Calculated properties

r²SCAN+rVV10 run on Ba6ZrS8 (space group Fm-3m) finished: nearest neighbours (Zr–S) = 2.63 Å, nearest neighbours (Ba–S) = 3.13 Å
r²SCAN+rVV10 run on GaSiAsSe (space group P3m1), at a temperature of 300 K finished: median speed (heat carriers along the best direction) = 2.2 km/s, median lifetime (heat carriers along the best direction) = 46 ps
r²SCAN run on Mo4Fe3 (space group P6/mmm) finished: colour CIELAB (L*) = 84, colour CIELAB (a*) = 0.00, colour CIELAB (b*) = 2, colour CIELAB (C*) = 2
r²SCAN run on V3Cr3Mn2 (space group Pmmm) finished: bulk modulus = 103 GPa